Calculated properties

cubic CsSnI₃ [Pm3̄m]; r²SCAN+rVV10; modulus of rigidity (G) 9.8 GPa; modulus of elasticity in tension 25.2 GPa; Poisson ratio 0.28; crystallographic density Dx 4.51 g cm⁻³; hydrostatic bulk modulus 19.1 GPa; universal elastic anisotropy index 2.3
triclinic C₁₆H₈F₄I₂N₄ [P1̄]; r²SCAN+rVV10; modulus of rigidity (G) 7.7 GPa; modulus of elasticity in tension 19.9 GPa; Poisson ratio 0.29; crystallographic density Dx 2.36 g cm⁻³; hydrostatic bulk modulus 11.9 GPa; universal elastic anisotropy index 12
tetragonal CaMn₂Ge₂H [P4/mmm]; r2SCAN; modulus of rigidity (G) 56 GPa; modulus of elasticity in tension 132 GPa
monoclinic KCuVF₇ [C2/c]; r²SCAN+U; modulus of rigidity (G) 17 GPa; modulus of elasticity in tension 45 GPa
GaAlO3 [Pna21]; r2SCAN; modulus of rigidity (G) 91 GPa; modulus of elasticity in tension 240 GPa
tetragonal La₅Sb₂Te [P4/mmm]; r2SCAN; modulus of rigidity (G) 28 GPa; modulus of elasticity in tension 72 GPa
hexagonal ZrMnB₄ [P6/mmm]; r2SCAN; modulus of rigidity (G) 196 GPa; modulus of elasticity in tension 454 GPa
Y3Al2Si2 [Immm]; r2SCAN; modulus of rigidity (G) 60.9 GPa; modulus of elasticity in tension 147 GPa; Poisson ratio 0.20; crystallographic density Dx 4.04 g cm⁻³; hydrostatic bulk modulus 81.2 GPa; universal elastic anisotropy index 0.35
lithiotantite (LiTa₃O₈); r2SCAN; modulus of rigidity (G) 70.8 GPa; modulus of elasticity in tension 178 GPa; Poisson ratio 0.25; crystallographic density Dx 8.20 g cm⁻³; hydrostatic bulk modulus 120 GPa; universal elastic anisotropy index 0.12
CaLaCuSe3 [Cmcm]; r²SCAN+rVV10; modulus of rigidity (G) 22.7 GPa; modulus of elasticity in tension 59.2 GPa; Poisson ratio 0.31; crystallographic density Dx 5.34 g cm⁻³; hydrostatic bulk modulus 50.4 GPa; universal elastic anisotropy index 1.7
orthorhombic Ba₃Sc(CO₃)F₇ [Cmcm]; r2SCAN; modulus of rigidity (G) 22.5 GPa; modulus of elasticity in tension 60.4 GPa; Poisson ratio 0.34; crystallographic density Dx 4.68 g cm⁻³; hydrostatic bulk modulus 62.7 GPa; universal elastic anisotropy index 1.2
orthorhombic K₂P₂S₆ [Immm]; r²SCAN+rVV10; modulus of rigidity (G) 7.0 GPa; modulus of elasticity in tension 18.5 GPa; Poisson ratio 0.31; crystallographic density Dx 2.19 g cm⁻³; hydrostatic bulk modulus 15.8 GPa; universal elastic anisotropy index 5.2
monoclinic KMn(CN)₃ [P2₁/c]; r2SCAN; modulus of rigidity (G) 12.4 GPa; modulus of elasticity in tension 32.1 GPa; Poisson ratio 0.30; crystallographic density Dx 2.28 g cm⁻³; hydrostatic bulk modulus 26.3 GPa; universal elastic anisotropy index 2.1
orthorhombic SrMg₄Au [Pmma]; r2SCAN; modulus of rigidity (G) 22.2 GPa; modulus of elasticity in tension 55.9 GPa; Poisson ratio 0.26; crystallographic density Dx 4.14 g cm⁻³; hydrostatic bulk modulus 38.5 GPa; universal elastic anisotropy index 0.98
beta-VO(PO₄) [Pnma]; r2SCAN; modulus of rigidity (G) 38 GPa; modulus of elasticity in tension 91 GPa
tetragonal Pb₉TiO₁₁ [P4]; r²SCAN+rVV10; modulus of rigidity (G) 20 GPa; modulus of elasticity in tension 49 GPa